DFT results

KEu2TaO6 (potassium europium tantalum oxide) in C2/m, No. 12
functional: DFT (r2SCAN)
cell volume V (40 atoms): 582.8 Å³
volume per atom: 14.57 Å³

rock-salt VC in Fm-3m
functional: rMS-RPBEl
unit cell volume (8 atoms): 71.74 Å³

Al23VTe12S24 in P1, No. 1
functional: DFT (r2SCAN)
unit cell volume: 1551 Å³
number of atoms in the cell: 60

CaDy3Ni6P6O2 in Pmma, No. 51
functional: DFT (r2SCAN)
unit cell volume: 513.7 Å³
number of formula units Z: 2